First-principles data

Crystal; Symmetry; Functional; Conventional cell volume (Z = 2) [Å³]; Volume per atom [Å³]
Ba2TiPbO6; Amm2; DFT-PBEsol; 290.4; 14.52